{"compound": "CsTlBa2V2O8", "space_group": "P3", "method": "DFT-r2SCAN", "magnetic moment [μB/formula unit]": 0.00}